Calculations on SnGaNi14 in P4/mmm with r2SCAN yield a logarithmic volume derivative of the magnetic moment of 0.82 and an incompressibility K of 202 GPa.
Calculations on a S monovacancy in YRbS2 in R-3m with HSE06 (remark: further charges may be stable) yield a (2+/1+) level relative to the valence band maximum of 1.90 eV, a (2+/1+) level's depth below the conduction band minimum of 1.37 eV, a (1+/0) level relative to the valence band maximum of 2.88 eV and a (1+/0) level's depth below the conduction band minimum of 0.39 eV.
With r2SCAN+rVV10, we obtain for MnLuFrSe3 in Cmcm a conduction-band effective mass along c of 1.2 m0, an effective mass of electrons along the crystallographic a axis of 1.9 m0 and an electron mass parallel to the b-axis of 32 m0.
With r2SCAN, we obtain for Au2CoZr6 in P-62m a dNN(Zr–Co) of 2.54 angstrom and a dNN(Zr–Au) of 2.94 angstrom.
Calculations on Sc4O4Se3 in Amm2 with r2SCAN+SOC (remark: The undoped crystal's own electrons and holes change the coefficient by 10 μV/K or more up to 10¹⁸ per cm³ at 900 K, and the second set's often at heavier doping and lower temperature too. Those values hang on the gap, and on giving electrons and holes the same relaxation time. r2SCAN usually makes a gap too narrow. HSE06 gives these bands a gap of 1.39 eV) yield an intrinsic S at T = 600 K (DOS scattering model) of -212 μV K⁻¹ and an intrinsic S at T = 900 K (DOS scattering model) of -202 μV K⁻¹.
With r2SCAN, against HSE06's band edges, we obtain for a H interstitial defect in chalcopyrite BeCN2 a donor ionization energy of 1.59 eV, an acceptor ionization energy ΔEA from the valence band edge of 3.59 eV, an ionization energy of the deepest defect level, measured from the nearer band edge of 1.59 eV and a H⁺ interstitial formation energy at the valence band edge of 0.91 eV.
With r2SCAN, we obtain for omega-Zr a softest optical mode frequency at q = 0 (negative if unstable) of 89.39 cm^-1, a phonon resistivity ρph perpendicular to c at T = 300 K of 43.13 μΩ-cm, an electron-phonon coupling strength λ of 0.576 and a mean free path of electrons at 300 K of 3.630 nm. When Zr (P63/mmc) is measured, the resistivity is 41 μΩ cm (293 K, soft). When Zr (hcp, P63/mmc) is measured, the electron–phonon coupling constant is 0.41 (by McMillan's formula, Coulomb pseudopotential taken as 0.13).
Calculations on a Co dopant on a Cd site in chalcopyrite CdSiP2 with HSE06 yield a free-to-bound emission linewidth at 300 K (hole capture in charge state -1) of 0.25 eV.
Calculations on Ba3LaRhO6 in R-3c with r2SCAN yield a shear modulus of elasticity of 49.3 GPa, an E-modulus of 128 GPa, a Poisson's ratio (μ) of 0.29, a calculated density of 6.74 g/cm3, an incompressibility K of 102 GPa and a universal elastic anisotropy index of 0.24.
With r2SCAN, we obtain for Ta2VB6 in P6/mmm a L* value of 85, an a* value of 0.00, a b* value of 10 and a CIE 1976 a,b chroma of 10.
With PET-MAD-S 1.6 (machine-learned potential), we obtain for baddeleyite-type TiO2 (+1.5% isotropic strain within the (001) plane) (remark: doubtful) a softest optical mode frequency at q = 0 (negative if unstable) of 81.11 cm^-1.
With a learned potential, harmonic, on a structure that the potential relaxed and DFT didn't, we obtain for Ta2Bi4O11 in P-1 a wavenumber of the lowest-lying q = 0 optical phonon computed with an ML potential (negative for an unstable mode) of 39 cm^-1, a highest Γ-point phonon frequency without LO-TO splitting (machine-learning potential) of 913 cm^-1, a lowest cell-doubling zone-boundary phonon frequency (MLIP, imaginary modes shown as negative) of 20 cm^-1, a frequency of the most unstable phonon mode with a machine-learned interatomic potential (negative, or 0 if all modes are stable) of 0 cm^-1, an upper limit of the phonon spectrum predicted by an ML potential of 914 cm^-1 and a MLIP-predicted mean phonon wavenumber of 299 cm^-1.
Calculations on Ti5ON4 in Immm with r2SCAN yield a 400–700 nm absorption cross section per volume of a sphere in water in the small-particle limit of 53 μm²/μm³ and a 700–1350 nm absorption cross section per volume of a sphere in water in the small-particle limit of 1.8 μm²/μm³.
Calculations on a LaRh(010) contact to potassium nickel trifluoride (100) with r2SCAN+rVV10 with HSE06 band edges (remark: this method failed a lab check: a barrier's change between two metals on one substrate) yield an n-type Schottky barrier height of 1.88 eV and a p-type Schottky barrier height of 4.36 eV.
With HSE06, we obtain for a neutral vanadium antisite on the Se site (7-fold site) in V4SbSe8 in I-4m2 (26-atom host supercell) (remark: doubtful: a label or description may not fit the structure that was computed) a density of states within about 0.4 eV of the Fermi energy of 0.199 states/eV per atom, a degree of spin polarisation around EF of 18.42 %, a total spin moment per cell of 14.65 μB and a maximum site-projected spin moment of 1.876 μB.
With r2SCAN, we obtain for W2Nb3Ta8 in P-1 a 45 component of the elastic stiffness tensor in Voigt notation of -6.2 GPa, a 46 component of the elastic stiffness tensor in Voigt notation of -4.1 GPa and a 56 component of the elastic stiffness tensor in Voigt notation of -0.9 GPa.
Calculations on NpS in Pm-3m with r2SCAN (remark: doubtful) yield a c11 of 60.59 GPa, a c12 of 95.62 GPa and a c44 of -20.40 GPa.
With r2SCAN, we obtain for Zn2AuRh in I4/mmm a worst-axis ρ0λ of 15.8 ×10⁻¹⁶ Ω m².
With r2SCAN+U shifted to the HSE06 gap, we obtain for SnCrLaO6 in P-31c a real part of the refractive index at 589 nm with the electric field perpendicular to c of 3.32 and a RI at 589 nm (along c) of 3.05.
With r2SCAN+rVV10, we obtain for Fm-3m ZrB12(100) on Ia-3 Pr2O3(100) a minimum interfacial distance of 1.28 angstrom and an interfacial dipole of 0.88 eV.
With r2SCAN+rVV10, we obtain for C2H2N10Rb2 in P21/c a 44 component of the elastic stiffness tensor in Voigt notation of 10.0 GPa, a 55 component of the elastic stiffness tensor in Voigt notation of 7.9 GPa, a 66 component of the elastic stiffness tensor in Voigt notation of 17.2 GPa, a 15 component of the elastic stiffness tensor in Voigt notation of 1.4 GPa, a 25 component of the elastic stiffness tensor in Voigt notation of 0.4 GPa and a 35 component of the elastic stiffness tensor in Voigt notation of 5.5 GPa.
With MS-PBEl, we obtain for Pt4Te in P-421c a ΔHf of 0.06 eV/atom.
With r2SCAN, we obtain for Zr6N5 in C2/m a L* value of 87, an a* value of -1, a b* value of 4 and a CIE 1976 a,b chroma of 4.
With PET-OMat-S (machine-learned potential), we obtain for CoRu7W2 in P3m1 a bulk modulus B of 267 GPa.